First-principles data

[PBE+D3(BJ)] ordered MoSe1.75S0.25 (R3m): volume of the conventional unit cell (hexagonal axes) = 698.4 Å³, number of atoms in the cell = 36
[DFT-r2SCAN] Cd3Ba4Na (Pmmm): volume of the unit cell (8 atoms) = 322.1 Å³
[DFT-r2SCAN] Ga2AgMg3Y3 (P-62m): volume of the unit cell = 204.8 Å³, number of formula units Z = 1
[DFT-r2SCAN] Ca3In8 (C2/m): unit cell volume (22 atoms) = 598.4 Å³
[PET-OMAD-S (machine-learned potential)] ordered Cd0.5Zn0.5Se (P-4m2): unit cell volume (4 atoms) = 100.5 Å³
[DFT-HSE06] MoInFeO6 (P21): cell volume = 467.3 Å³, number of atoms in the cell = 36
[DFT-r2SCAN] AlNiNd (P-62m): unit-cell volume = 173.3 Å³, number of atoms in the cell = 9
[DFT (LDA)] AlGaSc2S6 (R3): unit-cell volume (hexagonal axes) = 560.4 Å³, number of atoms in the cell = 30, volume per atom = 18.68 Å³
[r²SCAN+rVV10] V2OSe2 (I4/mmm): conventional cell volume (Z = 2) = 181.1 Å³
[PET-OMat-S+D3(BJ) (machine-learned potential)] Na2SiN2 (C2/m): cell volume V = 151.3 Å³, number of atoms in the cell = 10
[PBE+U] VCuCa3O6 (C2/c): conventional cell volume (44 atoms) = 543.0 Å³
[DFT (LDA)] MgCdSSe (P3m1): unit cell volume (8 atoms) = 200.9 Å³
[DFT-r2SCAN] Mn2CoGa2 (I4/mmm): volume of the unit cell (10 atoms) = 132.7 Å³, volume per atom = 13.27 Å³
[DFT-PBEsol] alpha-lithium antimonide: unit cell volume (8 atoms) = 154.2 Å³
[SevenNet-l3i5 (machine-learned potential)] cadmium tetraphosphide (P21/c): cell volume V = 210.2 Å³, number of formula units Z = 2
[DFT-r2SCAN] Al3B4N (P3m1): cell volume = 74.24 Å³, number of atoms in the cell = 8, volume per atom = 9.280 Å³
[DFT-PBE] NbCuCs2Se4 (Fddd): unit cell volume (Z = 8) = 2282 Å³
[DFT-HSE06] Ca6SeS5 (C2/m): unit cell volume (Z = 2) = 566.9 Å³
[SevenNet-0+D3(BJ) (machine-learned potential)] AlInCs2Br4Cl2 (I4/mmm): volume of the conventional unit cell (20 atoms) = 678.9 Å³
[DFT-r2SCAN] Si3C (R3m): cell volume (hexagonal axes) = 176.6 Å³, number of atoms in the cell = 12
[r²SCAN+rVV10] Tl4Cs2Se3 (P-1): cell volume = 633.2 Å³, number of atoms in the cell = 18
[DFT-r2SCAN] ZrSb (Cmcm): conventional cell volume = 571.2 Å³, number of atoms in the cell = 24, volume per atom = 23.80 Å³
[r²SCAN+rVV10] Mg8Bi7 (P-3m1): unit cell volume (Z = 1) = 432.8 Å³, volume per atom = 28.85 Å³
[DFT (LDA)] Ag2Nb (Immm): volume of the unit cell = 97.45 Å³, number of atoms in the cell = 6
[DFT-PBE] SnCoLa (P4/nmm): conventional cell volume = 145.4 Å³, number of atoms in the cell = 6
[DFT (LDA)] Sn2SiGeO8 (I-4m2): volume of the unit cell = 265.1 Å³, number of formula units Z = 2, volume per atom = 11.05 Å³
[DFT-PBE] ZrRe2 (P63/mmc): unit cell volume (12 atoms) = 210.3 Å³, volume per atom = 17.53 Å³
[DFT-r2SCAN] ZnAg2GeSe2S2 (C2): conventional cell volume = 367.9 Å³, number of atoms in the cell = 16, volume per atom = 23.00 Å³
[DFT-PBEsol] ordered Ta0.5Nb0.5Bi (Imm2): cell volume (8 atoms) = 181.6 Å³, volume per atom = 22.70 Å³
[DFT-r2SCAN] V12Zr2P7 (P-6): cell volume = 281.6 Å³, number of atoms in the cell = 21
[DFT-r2SCAN] chromium dinitride (P63/mmc): unit cell volume = 46.68 Å³, number of atoms in the cell = 6
[rev-vdW-DF2] La2PbI2 (R-3m): volume of the conventional unit cell (hexagonal axes, Z = 3) = 601.5 Å³